Simulation summary

| Crystal | Space group | Theory | Electron effective mass [m0] |
|---|---|---|---|
| ScTl3S3 | P2_1/m | r²SCAN+rVV10 | 0.31 |
| Mn3O2F4 | P-1 | r²SCAN+U | 1.30 |